DFT results

Gd3MgPtAu [P3m1]; r2SCAN; calculated density 10.28 g/cm³; decomposition energy (negative if stable) 98 meV/atom; cohesive energy per atom 4.52 eV per atom; DOS(E_F) 0.66 per eV per atom
GdPt4Cd2 [I4/mmm]; r2SCAN; calculated density 14.90 g/cm³; cohesive energy per atom 4.74 eV per atom; DOS(E_F) 0.45 per eV per atom
RbBiCo2O6 [Cmcm], nonmagnetic calculation; r2SCAN+rVV10; calculated density 5.49 g/cm³; cohesive energy per atom 4.39 eV per atom
SrNi2Si [Pmmn]; r2SCAN+rVV10; calculated density 5.34 g/cm³; cohesive energy per atom 4.64 eV per atom; DOS(E_F) 0.31 per eV per atom
Ca2(PO4)Br [Pbcm]; r2SCAN; calculated density 3.58 g/cm³; decomposition energy (negative if stable) -6 meV/atom; cohesive energy per atom 5.53 eV per atom
BaPdSb2 [Cmcm]; r2SCAN+rVV10; calculated density 7.23 g/cm³; decomposition energy (negative if stable) -31 meV/atom; cohesive energy per atom 3.98 eV per atom; DOS(E_F) 0.29 per eV per atom
USiS [P4/nmm]; r2SCAN; calculated density 8.14 g/cm³; decomposition energy (negative if stable) 52 meV/atom; cohesive energy per atom 5.52 eV per atom; DOS(E_F) 1.02 per eV per atom; vs measured: density 8.42 g/cm³ (tetragonal, calculated from X-ray cell)
CsH4IF4 [I-4]; PBE; calculated density 2.44 g/cm³; decomposition energy (negative if stable) 12 meV/atom; cohesive energy per atom 3.15 eV per atom
KBaSb [F-43m]; r2SCAN; calculated density 3.53 g/cm³; decomposition energy (negative if stable) 40 meV/atom; cohesive energy per atom 2.79 eV per atom
Mg4O3F2 [P-3m1]; vdW-DF3-opt2; calculated density 3.31 g/cm³; decomposition energy (negative if stable) 49 meV/atom
Ba2AgWO6 [I4/m]; r2SCAN; calculated density 7.55 g/cm³; cohesive energy per atom 5.55 eV per atom
Tl2PtCl4 [P4/mmm]; r2SCAN+rVV10; calculated density 6.00 g/cm³; decomposition energy (negative if stable) 41 meV/atom; cohesive energy per atom 3.27 eV per atom
Na2Ca5I12 [C2/m]; r2SCAN; calculated density 3.74 g/cm³; decomposition energy (negative if stable) 28 meV/atom; cohesive energy per atom 3.21 eV per atom
Ta6CN2 [P-31m]; r2SCAN; calculated density 15.46 g/cm³; decomposition energy (negative if stable) 13 meV/atom; cohesive energy per atom 8.12 eV per atom; DOS(E_F) 0.30 per eV per atom
Lu2ScTl3 [Cmmm]; r2SCAN; calculated density 11.42 g/cm³; cohesive energy per atom 3.48 eV per atom; DOS(E_F) 0.478 per eV per atom
TaMn [Pm-3m]; PBE; calculated density 13.67 g/cm³; cohesive energy per atom 6.27 eV per atom; DOS(E_F) 0.25 per eV per atom